First-principles data

1. Rh3Co3Al2 (space group P-6m2): LDA (remark: doubtful) cell volume 95.66 Å³, number of atoms in the cell 8
2. Li$_2$CoScO$_4$ (space group R$\bar{3}$m, no. 166): r2SCAN+rVV10 cell volume (hexagonal axes) 213.6 Å³, number of formula units Z 3, volume per atom 8.900 Å³
3. Ti$_6$N (space group P$\bar{3}$1m, no. 162): PET-MAD-S 1.6 (machine-learned potential) cell volume (7 atoms) 108.5 Å³
4. Y3ScS6 (space group Cm): rVV10 cell volume 491.2 Å³, number of formula units Z 2
5. CsInSnCl$_6$ (space group P2$_1$, no. 4): HSEsol cell volume 558.5 Å³, number of atoms in the cell 18
6. Ba$_2$Pd$_6$GeAs (space group R$\bar{3}$m, no. 166): PBEsol cell volume (hexagonal axes, Z = 3) 635.2 Å³
7. Zr2MoCoIr2Si3 (space group Amm2): MACE-MPA-0 (machine-learned potential) cell volume (Z = 2) 269.1 Å³
8. scheelite-type CaMoO$_4$ (space group I4$_1$/a, no. 88): r2SCAN+rVV10 cell volume 306.0 Å³, number of formula units Z 4, volume per atom 12.75 Å³
9. PbO2 (space group Fm-3m): PBEsol+D3(BJ) cell volume 147.3 Å³, number of formula units Z 4
10. La$_2$ScAlO$_6$ (space group Fm$\bar{3}$m, no. 225): PBEsol cell volume 471.3 Å³, number of formula units Z 4, volume per atom 11.78 Å³
11. HfTa7 (space group P4/mmm): MACE-MPA-0 (machine-learned potential) cell volume (Z = 1) 150.0 Å³
12. Bi2Mn2O7 (space group Fd-3m): r2SCAN cell volume 1038 Å³, number of formula units Z 8
13. MgRuZn (space group Imma): optB86b-vdW cell volume 189.0 Å³, number of formula units Z 4, volume per atom 15.75 Å³
14. Sr$_2$Ag$_2$ZrSe$_4$S (space group Cm, no. 8): PBEsol cell volume (20 atoms) 479.6 Å³
15. RuAsTe (space group P21/c): rev-vdW-DF2 cell volume (Z = 4) 247.7 Å³, volume per atom 20.65 Å³
16. Mg$_4$SSe$_2$Te (space group I$\bar{4}$2m, no. 121): PBE cell volume 440.5 Å³, number of formula units Z 2